Compound & Symmetry & Theory & Result \\
\hline
IrRuEuAs$_{2}$ & P4/nmm & DFT (r2SCAN) & unit-cell volume 193.7 Å³; number of formula units Z 2 \\
In4N3P & P3m1 & hybrid DFT (HSE06) & unit-cell volume (8 atoms) 141.3 Å³ \\